Cu3Pb3Se5Te (P3m1); r2SCAN; cell volume V (12 atoms): 276.7 Å³
tantalum pentoxide (Ta<sub>2</sub>O<sub>5</sub>) (Pmmn); PBE; cell volume V (Z = 2): 193.7 Å³
LaF3 (P-3c1); r2SCAN; cell volume V: 328.6 Å³; number of formula units Z: 6; volume per atom: 13.69 Å³
Mg<sub>4</sub>FeS<sub>5</sub> (R-3m); r2SCAN; cell volume V (hexagonal axes, Z = 3): 518.4 Å³; volume per atom: 17.28 Å³
ordered In<sub>0.6</sub>Ga<sub>0.4</sub>P<sub>0.6</sub>As<sub>0.4</sub> (Imm2); r2SCAN+D4; cell volume V: 484.7 Å³; number of atoms in the cell: 20
La<sub>2</sub>Pd<sub>2</sub>PBiO<sub>2</sub> (P4mm); PET-OMAD-S (machine-learned potential) (remark: doubtful: it relaxed to a cell whose proportions differ from the given one's by over 8%); cell volume V (8 atoms): 151.4 Å³
KRh<sub>2</sub>As<sub>2</sub> (I4/mmm); PBEsol; cell volume V: 207.9 Å³; number of atoms in the cell: 10
Ta<sub>2</sub>Ru<sub>3</sub>Pt<sub>3</sub> (Pmmm); r2SCAN; cell volume V (8 atoms): 119.3 Å³